Simulation summary

Ca2CrTaO6 (space group C2/m) by r2SCAN+U (remark: has imaginary modes) -> maximum imaginary frequency in the phonon spectrum (given as negative) -115 cm⁻¹, ω_max 854 cm⁻¹
Ge1 O2 V1 (space group C2/m) by r2SCAN+U (remark: has imaginary modes) -> maximum imaginary frequency in the phonon spectrum (given as negative) -174 cm⁻¹
Nb2 O7 Sn2 (space group C2/m) by r²SCAN (remark: has imaginary modes) -> maximum imaginary frequency in the phonon spectrum (given as negative) -37 cm⁻¹, ω_max 858 cm⁻¹, maximum ω_LO(Γ) 855 cm⁻¹
Au3 Ba1 Ge1 (space group P4/nmm) by r²SCAN (remark: has imaginary modes) -> maximum imaginary frequency in the phonon spectrum (given as negative) -7 cm⁻¹, ω_max 204 cm⁻¹
Ba1 Ca1 S3 Zn1 (space group Cmcm) by r²SCAN (remark: has imaginary modes) -> maximum imaginary frequency in the phonon spectrum (given as negative) -27 cm⁻¹, ω_max 337 cm⁻¹, maximum ω_LO(Γ) 337 cm⁻¹
F2 O1 Sb4 Sr8 (space group I4/mmm) by r2SCAN+rVV10 (remark: has imaginary modes) -> maximum imaginary frequency in the phonon spectrum (given as negative) -67 cm⁻¹, ω_max 421 cm⁻¹, maximum ω_LO(Γ) 346 cm⁻¹
Cr1 O8 S2 Sn1 (space group C2/m) by r2SCAN+U (remark: has imaginary modes) -> maximum imaginary frequency in the phonon spectrum (given as negative) -71 cm⁻¹, ω_max 1277 cm⁻¹, maximum ω_LO(Γ) 1275 cm⁻¹
Al1 Bi1 Cu2 S4 (space group I-42m) by r²SCAN (remark: has imaginary modes) -> maximum imaginary frequency in the phonon spectrum (given as negative) -52 cm⁻¹, ω_max 471 cm⁻¹, maximum ω_LO(Γ) 439 cm⁻¹
As1 P1 S3 (space group Ima2) by r2SCAN+rVV10 (remark: has imaginary modes) -> maximum imaginary frequency in the phonon spectrum (given as negative) -37 cm⁻¹, ω_max 688 cm⁻¹, maximum ω_LO(Γ) 688 cm⁻¹